Tb2Ni2Al in Immm by r²SCAN → N(EF) 0.57 per eV per atom
PtCuIn4 in P4/mmm by r²SCAN → N(EF) 0.34 per eV per atom
tetragonal LaFeNiAs2 in I-4m2, no. 119 by r²SCAN → N(EF) 0.55 per eV per atom
orthorhombic Sr3ZnAs3 in Cmce, no. 64 by r2SCAN+rVV10 → N(EF) 0.64 per eV per atom
orthorhombic Pt7Zn12 in Pbam, no. 55 by r²SCAN → N(EF) 0.23 per eV per atom
tetragonal iron platinum in I41/amd, no. 141 by r²SCAN → N(EF) 0.74 per eV per atom
monoclinic HfTaSe4 in C2/m, no. 12 by r2SCAN+rVV10 → N(EF) 0.34 per eV per atom
MgNi7P2 in I4/mmm by r²SCAN → N(EF) 0.41 per eV per atom
monoclinic La4MgGa in Pm, no. 6 by r²SCAN → N(EF) 0.89 per eV per atom
V2MnCo9 in P4/mmm by r²SCAN → N(EF) 0.85 per eV per atom
NiAs-type PtSb in P63/mmc by r²SCAN → N(EF) 0.45 per eV per atom
orthorhombic Ba3Pd4Al4 in Cmcm, no. 63 by r²SCAN → N(EF) 0.52 per eV per atom
orthorhombic ordered Hf0.25Zr0.75Ru in Pmmm, no. 47 by r²SCAN → N(EF) 0.22 per eV per atom
monoclinic ordered Ta0.5Nb0.5Ge2 in C2/m, no. 12 by r²SCAN → N(EF) 0.27 per eV per atom
tetragonal Y2ScPd2 in P4/mbm, no. 127 by r²SCAN → N(EF) 0.75 per eV per atom
monoclinic RuIrSb6 in C2/m, no. 12 by r2SCAN+rVV10 → N(EF) 0.62 per eV per atom